BaAmF5 (space group C2/c) by r2SCAN meta-GGA -> formation energy per atom -4.10 eV/atom